DFT results

GGA-PBEsol predicts that rhombohedral RuGe (R-3m) has a conventional cell volume (hexagonal axes, 12 atoms) of 190.3 Å³ and a volume per atom of 15.86 Å³.
r²SCAN predicts that HfTi2O3 (P-62m) has a cell volume V of 65.46 Å³, a number of formula units Z of 1 and a volume per atom of 10.91 Å³.
GGA-PBEsol gives FeSn2 (I4/mcm) a cell volume (Z = 4) of 217.5 Å³.
GGA-PBEsol predicts that tetragonal Co4FeMn5 (P4/mmm) has a cell volume of 110.0 Å³ and a number of atoms in the cell of 10.
PET-MAD-S 1.6 (machine-learned potential) gives GaY2BAs4 (Pm) a volume of the conventional unit cell (8 atoms) of 179.4 Å³ and a volume per atom of 22.42 Å³.
GGA-PBEsol gives hexagonal TcMo4P5 (P-6m2) a volume of the conventional unit cell of 140.3 Å³ and a number of formula units Z of 1.
GGA-PBE predicts that tetragonal MoCaBa2O6 (I4/m) has a unit cell volume (Z = 2) of 301.8 Å³.
r²SCAN predicts that orthorhombic aluminum orthophosphate (Fmmm) has a unit-cell volume of 880.3 Å³, a number of atoms in the cell of 48 and a volume per atom of 18.34 Å³.
SevenNet-l3i5 (machine-learned potential) gives tetragonal AgScMg2 (P4/mmm) a volume of the unit cell (Z = 1) of 84.42 Å³.
SevenNet-l3i5 (machine-learned potential) predicts that Zr2NTe (Pmm2) has a unit-cell volume of 74.78 Å³, a number of atoms in the cell of 4 and a volume per atom of 18.69 Å³.
r²SCAN predicts that monoclinic Pb7Se6Te (C2/m) has a unit cell volume of 845.8 Å³, a number of atoms in the cell of 28 and a volume per atom of 30.21 Å³.
CHGNet 0.3.0 (machine-learned potential) gives hexagonal dihafnium selenide (P63/mmc) a volume of the unit cell (Z = 2) of 126.0 Å³.
GGA-PBE predicts that orthorhombic AgK2Sb (Cmcm) has a volume of the conventional unit cell of 561.0 Å³ and a number of formula units Z of 4.
r²SCAN predicts that monoclinic Au2Pd (C2/m) has a volume of the conventional unit cell of 199.9 Å³ and a number of formula units Z of 4.
LDA predicts that rhombohedral Al2GaScO6 (R3) has a unit cell volume (hexagonal axes, 30 atoms) of 278.6 Å³ and a volume per atom of 9.287 Å³.
SevenNet-0 (machine-learned potential) gives HfTi2WN4 (Pmm2) a unit cell volume of 81.98 Å³ and a number of formula units Z of 1.
r²SCAN predicts that Na4Al3Ge3O12I (P-43n) has a unit cell volume (46 atoms) of 771.9 Å³ and a volume per atom of 16.78 Å³.
GGA-PBE predicts that orthorhombic V3TiO8 (Pmmm) has a cell volume V of 121.8 Å³ and a number of atoms in the cell of 12.
r2SCAN+U+rVV10 gives monoclinic CrTl3Cl5 (C2/c) a volume of the unit cell (Z = 4) of 968.4 Å³ and a volume per atom of 26.90 Å³.
GFN1-xTB (tight binding) gives rhombohedral Al5B2P2As5 (R3m) a unit-cell volume (hexagonal axes) of 796.6 Å³ and a number of atoms in the cell of 42.
LDA predicts that monoclinic HgCdSe2 (Cm) has a unit cell volume of 445.4 Å³ and a number of formula units Z of 4.
r²SCAN predicts that orthorhombic barium chlorite (Imm2) has a conventional cell volume of 260.4 Å³ and a number of formula units Z of 2.
r2SCAN+U+rVV10 predicts that trigonal MnTlNaBr6 (P312) has a volume of the conventional unit cell of 254.2 Å³ and a number of formula units Z of 1.
r²SCAN predicts that tetragonal diplatinum silicide (I4/mmm) has a unit cell volume of 92.64 Å³, a number of atoms in the cell of 6 and a volume per atom of 15.44 Å³.